Q: What does r²SCAN+D4 give for the CI₂Zr₂ (0001) surface in P-3m1, no. 164?
A: The E_vac − EF is 3.77 eV.

Task: estimate the r²SCAN+U result for Co₇Nb₈O₄₈Sr₁₆Y in Fm-3m, no. 225.
Answer: ρ_calc 5.87 g/cm^3

Task: estimate the DFT-r2SCAN result for the NiSc (111) surface in Pm-3m, no. 221 (terminated by a half layer of Ni over Sc).
Answer: surface energy per unit area 1.66 J/m²

Q: What does r²SCAN+rVV10 give for a neutral chlorine vacancy in Cl₂Hg₃Te₂ in I2₁3, no. 199 (chlorine-rich environment)?
A: The formation energy without structural relaxation is 2.78 eV.

Task: estimate the DFT-r2SCAN result for AlBa₂SiZn₂ in P-6m2, no. 187.
Answer: computed band gap 0.00 eV

Task: estimate the r²SCAN + spin-orbit coupling result for n-type carriers in cubic pyrochlore Ge₂O₇Sc₂.
Answer: Seebeck coefficient S at room temperature and doping concentration 1e+18 cm⁻³ -729 μV K⁻¹, Seebeck coefficient S at room temperature and doping concentration 1e+19 cm⁻³ -530 μV K⁻¹, Seebeck coefficient S at room temperature and doping concentration 1e+20 cm⁻³ -334 μV K⁻¹ and Seebeck coefficient S at room temperature and doping concentration 1e+21 cm⁻³ -150 μV K⁻¹

Task: estimate the DFT-r2SCAN result for Pd3Pt2Cu in P4/mmm.
Answer: Pt atomic magnetic moment μ(Pt) 0.29 Bohr magnetons and Cu atomic magnetic moment μ(Cu) 0.04 Bohr magnetons

Task: estimate the r²SCAN+rVV10 result for AgIO2F2 in Cmcm.
Answer: ΔE_hull 0.0 meV per atom, cohesive energy of the solid 2.94 eV atom⁻¹, ρ_calc 5.20 g/cm^3 and formation enthalpy with spin-orbit coupling -0.912 eV atom⁻¹

Task: estimate the r²SCAN+rVV10 result for monolayer PtS2 on Pt(100).
Answer: energy per unit area to separate the interface into unrelaxed slabs 1.90 J/m², sheet-to-surface distance 2.08 Å, contact work function 5.82 eV and vacuum level shift on adding the 2D layer -0.436 eV

Q: What does DFT-r2SCAN give for In₂O₅Sn in Pnma, no. 62?
A: The rms displacement of O along the a axis at 298 K is 0.099 Å, the rms displacement of O along the b axis at 298 K is 0.086 Å and the 298 K rms displacement ⟨u_c²⟩^(1/2) of oxygen atoms is 0.094 Å.

Q: What does PBE0 give for the hydrogen-magnesium pair (Hᵢ–Mg_Si) in beta-N₄Si₃?
A: The pairing energy (energy cost of separating the pair) for Mg_Si⁻ + Hᵢ⁺ ⇌ (Mg_Si–Hᵢ)⁰ is 1.17 eV, the pairing energy (energy cost of separating the pair) for Mg_Si²⁻ + Hᵢ⁺ ⇌ (Mg_Si–Hᵢ)⁻ is 1.88 eV and the pairing energy (energy cost of separating the pair) for Mg_Si²⁻ + Hᵢ⁻ ⇌ (Mg_Si–Hᵢ)³⁻ is -0.82 eV.

Task: estimate the DFT-r2SCAN result for Ba₃FGaHN₃ in Cc, no. 9.
Answer: net magnetization 0.00 μB per atom

Task: estimate the r²SCAN+U result for β-Fe₂O₃.
Answer: stabilisation of the most favourable collinear or non-collinear magnetic structure with respect to FM 126 meV per magnetic atom

Q: What does DFT-PBEsol give for a neutral In vacancy (site 1 of 2) in In2GaAl4P7 in Cm (28-atom cell, from the pure elements)?
A: The ΔEf is 4.24 eV.

Task: estimate the DFT-PBEsol result for As₃Ba in P2₁/c, no. 14.
Answer: atomic volume 27.7 A^3/atom

Task: estimate the r²SCAN+rVV10 with HSE06 band edges result for an indium atom occupying a cadmium lattice site in BeCd₃Se₄ in P-43m, no. 215 (Δμ at the growth limit of lowest defect ΔHf).
Answer: formation energy in the +1 charge state with the Fermi level at the valence band maximum -1.30 eV, formation energy in the 0 charge state with the Fermi level at the valence band maximum 0.80 eV and formation energy in the -1 charge state with the Fermi level at the valence band maximum 3.32 eV

Task: estimate the SevenNet-l3i5 (machine-learned potential) result for ScInSe2 in R3m.
Answer: formation energy from the elements -1.15 eV atom⁻¹

Task: estimate the r²SCAN+rVV10 result for an Ibam Ba₂ZnBi₂ (010)/Fm-3m Cs₂TeCl₆ (100) stack.
Answer: ideal work of separation 0.292 J/m², shortest interatomic distance across the interface 3.33 Å and interface dipole barrier 0.314 eV

Task: estimate the DFT-r2SCAN result for Al₄C₄Hf in P-3m1, no. 164.
Answer: root-mean-square displacement of Hf along one axis at 0 K 0.027 Å, root-mean-square displacement of Al along one axis at 0 K 0.045 Å and root-mean-square displacement of C along one axis at 0 K 0.051 Å

Task: estimate the DFT-HSE06 result for Ac₂NaO₆Os in P2₁/c, no. 14.
Answer: computed lowest direct bandgap 2.56 eV

Q: What does DFT-PBEsol give for stannite-type Cu₂Se₄SnZn (-1.6% uniaxial strain parallel to [110])?
A: The lowest optical-branch frequency at the BZ center (negative for an imaginary mode) is 55.90 cm-1.

Q: What does r²SCAN shifted to the HSE06 gap give for GeS in Fddd, no. 70?
A: The a-axis refractive index at 589 nm is 3.81, the refractive index nb at 589 nm is 3.84 and the refractive index at 589 nm for light polarized along c is 6.04.
Experimentally, GeS (Pnma) has a refractive index of 3.267 (at 589 nm) and a refractive index of 3.48 (at 589 nm).

Q: What does DFT-r2SCAN give for Ba₃LiO₆Sb in R-3c, no. 167?
A: The Vzz at the O nucleus is 7.06 ×10²¹ V/m², the EFG asymmetry parameter η at the O site is 0.04, the O quadrupolar coupling magnitude is 4.37 MHz and the O NQR frequency ν_NQR (highest line) is 1.31 MHz.

Task: estimate the r²SCAN+rVV10 result for Cl₅CsCuRb₂ in Ibam, no. 72.
Answer: saturation magnetisation μ_0M_s 0.043 T

Task: estimate the r²SCAN+rVV10 result for an excess electron self-trapped as a small polaron in BaS₃Sn in Pnma, no. 62 (remark: no self-trapped carrier was found).
Answer: self-trapping energy 0.00 eV

Task: estimate the r²SCAN shifted to the HSE06 gap result for Ba₂InO₁₁V₃ in P2₁/c, no. 14.
Answer: direct absorption onset at α = 1 μm⁻¹ 4.71 eV, computed offset of the absorption onset above the band gap 0.07 eV, direct absorption onset at α = 10 μm⁻¹ 5.04 eV, α at 589 nm (direct transitions only) 0.00 per μm and ideal PCE at 0.5 μm absorber thickness (direct transitions only) 0.0 %

Q: What does DFT-HSE06 give for SrIr2In2 in I4/mmm?
A: The computed band gap is 0.00 eV.

Task: estimate the r²SCAN+rVV10 result for AgBr₃Cs₄ in Cmmm, no. 65.
Answer: atomic volume 48.2 A^3/atom

Task: estimate the DFT-r2SCAN result for Sn3PS4F3 in R3 (remark: signs depend on the cell's orientation).
Answer: Pockels coefficient r51 -7.90 pm/V, Pockels coefficient r13 -5.02 pm/V, Pockels coefficient r11 2.41 pm/V, Pockels coefficient r22 -2.31 pm/V, Pockels coefficient r33 -1.11 pm/V and Pockels coefficient r41 0.82 pm/V

Q: What does r²SCAN+rVV10 give for Bi₂Cu₂O₅ in Ibam, no. 72?
A: The maximum local magnetic moment is 0.56 Bohr magnetons, the saturation magnetisation μ_0M_s is 0.00 T and the energy of the lowest non-ferromagnetic order relative to the ferromagnetic state is -79.9 meV per magnetic atom.

Q: What does r²SCAN+rVV10 give for the AgKSe (100) surface in P4/nmm, no. 129 (terminated by AgKSe over AgKSe, from the bulk band edges)?
A: The CBM depth below vacuum is 3.04 eV.

Task: estimate the DFT-PBEsol result for an antimony atom occupying a tellurium lattice site (site 4 of 6) in Cd₆HgSeTe₆ in R3m, no. 160 (sublattice concentration 1/18).
Answer: substitution energy 1.05 eV